First-principles data

| crystal | space group | functional | density of states at the Fermi level [per eV per atom] |
|---|---|---|---|
| tetragonal Pd6AgZn | #123 | r2SCAN meta-GGA | 1.03 |
| tetragonal C8H4CuN4NiS4 | #131 | r2SCAN+rVV10 | 0.097 |
| orthorhombic MnAu14Sb | #38 | r2SCAN meta-GGA | 0.29 |
| cubic MgTiNiZn | #216 | r2SCAN meta-GGA | 0.58 |
| hexagonal Tm2Ni12P7 | #174 | r2SCAN meta-GGA | 0.47 |
| monoclinic Ag6Au5Ga | #12 | r2SCAN meta-GGA | 0.27 |
| LaIrCuGa5 | Imm2 | r2SCAN meta-GGA | 0.34 |
| DyS2 | P4/nmm | r2SCAN meta-GGA | 0.13 |
| tetragonal Pd12CuBi3 | #123 | r2SCAN meta-GGA | 0.43 |
| rhombohedral Ni2Fe3Ti(PO4)6 | #146 | r2SCAN+U | 0.26 |
| cubic Sc4PS3 | #221 | r2SCAN meta-GGA | 0.45 |
| monoclinic NbPtSe4 | #8 | r2SCAN+rVV10 | 0.63 |
| Ta3Nb3Ru2 | Immm | r2SCAN meta-GGA | 0.42 |
| tetragonal Co5PdPt2 | #139 | r2SCAN meta-GGA | 0.94 |
| monoclinic Zn3Ga7 | #12 | r2SCAN meta-GGA | 0.34 |
| tetragonal GdMo4C4 | #87 | r2SCAN meta-GGA | 0.51 |
| monoclinic MnAu6Al2 | #12 | r2SCAN meta-GGA | 0.25 |
| CaRhZnGa2 | I-4m2 | r2SCAN meta-GGA | 0.50 |
| Ag2In6Sn | C2/m | r2SCAN meta-GGA | 0.37 |
| hexagonal ErAgSn | #186 | r2SCAN meta-GGA | 0.12 |
| cubic Li2ZnGa | #216 | r2SCAN meta-GGA | 0.22 |
| monoclinic Ca3Au2Zn4 | #12 | r2SCAN meta-GGA | 0.55 |
| cubic MgHfPtCu | #216 | r2SCAN meta-GGA | 0.52 |
| orthorhombic Fe2Ru3Ir7 | #69 | r2SCAN meta-GGA | 0.83 |
| tetragonal Mg9InBi2 | #123 | r2SCAN meta-GGA | 0.33 |
| tetragonal MgMn3Pd12 | #123 | r2SCAN meta-GGA | 0.86 |
| tetragonal Ni15Zn4Ge | #123 | r2SCAN meta-GGA | 0.63 |
| tetragonal Ca2PdZn4Ge3 | #115 | r2SCAN meta-GGA | 0.29 |
| cubic RhPdAgIn | #216 | r2SCAN meta-GGA | 0.19 |
| tetragonal TmRu4B4 | #142 | r2SCAN meta-GGA | 0.77 |
| Ca5Ni2 | C2/c | r2SCAN meta-GGA | 0.59 |
| NiRh3B3 | R-3 | r2SCAN meta-GGA | 0.31 |